Calculated properties

CsZn4BiAs2 (P4/mmm) | LDA | lowest optical phonon at the zone centre (negative if imaginary) -48.81 cm⁻¹
rocksalt indium arsenide, -3% uniaxial strain along [110] | HISS | lowest optical phonon at the zone centre (negative if imaginary) 98.67 cm⁻¹
MoRu2Ni (P4/mmm) | MACE-MPA-0 (machine-learned potential) | lowest optical phonon at the zone centre (negative if imaginary) 92.85 cm⁻¹
BeHg3S4 (I-42m) | HISS | lowest optical phonon at the zone centre (negative if imaginary) 37.20 cm⁻¹
ZrTaC (R3m), on the lattice of TiTaC | r2SCAN | lowest optical phonon at the zone centre (negative if imaginary) 177.9 cm⁻¹
PtAu5 (C2/m), at 8 GPa | r2SCAN | lowest optical phonon at the zone centre (negative if imaginary) 64.93 cm⁻¹
ScRh2Pt (P4/mmm) | BEEF-vdW | lowest optical phonon at the zone centre (negative if imaginary) 141.0 cm⁻¹
Y3CoAl3Si2 (P-62m) | HSE06 | lowest optical phonon at the zone centre (negative if imaginary) 141.1 cm⁻¹
HgIn2Se2Te2 (C2) | PET-OMat-S (machine-learned potential) | lowest optical phonon at the zone centre (negative if imaginary) 35.31 cm⁻¹
SrCa5P3At3 (Cm), at 4.5 GPa | PBEsol | lowest optical phonon at the zone centre (negative if imaginary) 59.44 cm⁻¹ | mean electronic relative permittivity 7.155 | long-wavelength refractive index (mean over directions) 2.675
Cr4N (Cmmm), at 2.5 GPa | r2SCAN (remark: doubtful) | lowest optical phonon at the zone centre (negative if imaginary) -86.99 cm⁻¹
Hf2NbVN2 (Pm) | SevenNet-l3i5 (machine-learned potential) | lowest optical phonon at the zone centre (negative if imaginary) 77.60 cm⁻¹
KAgH3 (I4/mmm) | PET-OMat-S (machine-learned potential) | lowest optical phonon at the zone centre (negative if imaginary) 67.65 cm⁻¹
Ga5P2AsSb2 (I-4m2), on the lattice of In5P2AsSb2 | r2SCAN | lowest optical phonon at the zone centre (negative if imaginary) 49.86 cm⁻¹
Ga3B4P7 (I-4m2), at 1.5 GPa | PBEsol | lowest optical phonon at the zone centre (negative if imaginary) 80.37 cm⁻¹
InAl4P3As2 (R3m) | r2SCAN | lowest optical phonon at the zone centre (negative if imaginary) 50.93 cm⁻¹ | mean electronic relative permittivity 8.086 | long-wavelength refractive index (mean over directions) 2.844 | birefringence (extraordinary less ordinary index) 0.021
niobium arsenide (I41md), -2% biaxial strain in the (110) plane | vdW-DF3-opt2 | lowest optical phonon at the zone centre (negative if imaginary) 149.8 cm⁻¹
fct CoPt | MACE-MPA-0 (machine-learned potential) | lowest optical phonon at the zone centre (negative if imaginary) 146.9 cm⁻¹
La2Rh2AlSi (P4mm), on the lattice of La2Co2AlSi | PET-OMat-S (machine-learned potential) | lowest optical phonon at the zone centre (negative if imaginary) 97.28 cm⁻¹
B3GaN4 (P3m1) | MACE-MPA-0 (machine-learned potential) | lowest optical phonon at the zone centre (negative if imaginary) 156.7 cm⁻¹
Ti2ZnN MAX phase, +1.2% uniaxial strain along [1-100] | MACE-MPA-0 (machine-learned potential) | lowest optical phonon at the zone centre (negative if imaginary) 69.37 cm⁻¹
CaAgBi (F-43m) | PBEsol | lowest optical phonon at the zone centre (negative if imaginary) 108.7 cm⁻¹
CdSiN2 (I-42d) | HSE06 | lowest optical phonon at the zone centre (negative if imaginary) 130.3 cm⁻¹
h-BN (P63/mmc), at 2 GPa | r2SCAN+rVV10 | lowest optical phonon at the zone centre (negative if imaginary) 66.38 cm⁻¹ | mean lattice thermal conductivity at 300 K 280.8 W/(m K) | lattice thermal conductivity across the c axis at 300 K 414.9 W/(m K) | mean lattice thermal conductivity at 300 K with a single isotope of each element 350.3 W/(m K); vs experimental value: BN (hexagonal, P63/mmc) at ambient pressure: thermal conductivity 25.12 W/(m K) (293 K), thermal conductivity 400 W/(m K) (in the basal plane)
Cd3HgS2Te2 (P3m1) | LDA | lowest optical phonon at the zone centre (negative if imaginary) 18.57 cm⁻¹
Rb2InLaI6 (R3), at 1 GPa | MACE-MPA-0+D3(BJ) (machine-learned potential) (remark: doubtful: it relaxed to a cell whose proportions differ from the given one's by over 8%) | lowest optical phonon at the zone centre (negative if imaginary) 20.02 cm⁻¹
MgCdSSe (R3m) | r2SCAN (remark: doubtful: the differences between the cells may be largely numerical noise or rounding) | lowest optical phonon at the zone centre (negative if imaginary) 59.12 cm⁻¹
chlorine (P21/c), at 3 GPa | HSE06+D3 | lowest optical phonon at the zone centre (negative if imaginary) 86.06 cm⁻¹
CrCo5 (P-62m), on the lattice of CrIr5 | r2SCAN (remark: doubtful: this method may have relaxed the cell to another structure than the given one) | lowest optical phonon at the zone centre (negative if imaginary) -307.8 cm⁻¹
CaGa2B2O7 (R32), at 2 GPa | r2SCAN | lowest optical phonon at the zone centre (negative if imaginary) -80.13 cm⁻¹ | mean electronic relative permittivity 2.588 | long-wavelength refractive index (mean over directions) 1.609 | birefringence (extraordinary less ordinary index) -0.044
Ti6HfAl (P-6m2), +1% biaxial strain in the (0001) plane, other dimensions held | PET-OMat-S (machine-learned potential) | lowest optical phonon at the zone centre (negative if imaginary) 40.14 cm⁻¹
Zn2ScAl3O8 (R-3m) | MACE-MPA-0 (machine-learned potential) | lowest optical phonon at the zone centre (negative if imaginary) 160.5 cm⁻¹